DFT results

| crystal | space group | case | theory | remark | result |
|---|---|---|---|---|---|
| CaSc₂MoO₆ (calcium scandium molybdenum oxide) | P1, triclinic | - | r2SCAN+U and HSE06 | - | static permittivity 16.3 |
| Fm-3m ZrB12(110) on Fm-3m MgO(100) | - | - | r2SCAN+rVV10 with HSE06 band edges | this method failed a lab check: a barrier's change between two metals on one substrate | electron barrier 2.00 eV; hole barrier 4.69 eV |
| LaAl₃B₄O₁₂ | R32, rhombohedral | - | r2SCAN+U | - | energy of formation -3.15 eV/atom |
| LaAsO₃ | R3m, rhombohedral | - | r²SCAN | - | shear modulus 11.8 GPa; Young's modulus 32.9 GPa; Poisson ratio 0.39; density 4.31 g/cm³; hydrostatic bulk modulus 27.0 GPa; universal anisotropy index 5.3 |
| Nb₆IrSb (niobium iridium antimonide) | Pm-3, cubic | - | r²SCAN | - | energy of formation -0.33 eV/atom |
| RbTlO₂ (rubidium thallium oxide) | R-3m, rhombohedral | - | r2SCAN+SOC | The undoped crystal's own electrons and holes change the coefficient by 10 μV/K or more up to 10¹⁸ per cm³ at 900 K, and the second set's often at heavier doping and lower temperature too. Those values hang on the gap, and on giving electrons and holes the same relaxation time. r2SCAN usually makes a gap too narrow. HSE06 gives these bands a gap of 2.02 eV | undoped Seebeck coefficient (900 K) -555 μV/K |
| Ca₂NiAlO₅ (calcium nickel aluminum oxide) | Ima2, orthorhombic | - | r²SCAN | - | shear modulus 67 GPa; Young's modulus 175 GPa |
| Cr-Ni-Rh compound Cr₂NiRh₂ | C2/m, monoclinic | - | r²SCAN | - | field gradient Vzz (Cr) -0.46 ×10²¹ V/m²; field gradient's asymmetry (Cr) 0.40; quadrupole coupling size (Cr) 1.68 MHz; highest NQR line (Cr) 0.864 MHz; field gradient Vzz (Ni) 1.79 ×10²¹ V/m²; field gradient's asymmetry (Ni) 0.41 |
| LiTi6C5O2 | R-3m | - | r²SCAN | - | volume 9.9 Å³/atom |
| Mo₆AlSi (molybdenum aluminum silicide) | Pm-3, cubic | - | PBEsol+DMFT | - | theoretical band gap 0.00 eV |
| Pb₃O₂I₂ | Pnma, orthorhombic | - | r2SCAN+rVV10 | - | hole mass (along b) 0.92 m_e; hole mass (along c) 1.9 m_e; hole mass (along a) 3.1 m_e |
| ZnCu₂SiSe₃S (110) surface | Cm, monoclinic | outermost layer a half-occupied layer of Se, subsurface Cu, from the bulk band edges | r²SCAN | - | surface ionization energy 5.53 eV |